Task: estimate the r2SCAN result for Mg6IrZn5 in P2/m, No. 10.
Answer: avg. Bader vol. (Mg) 6.1 Å^3, avg. Bader vol. (Ir) 35.8 Å^3 and avg. Bader vol. (Zn) 25.5 Å^3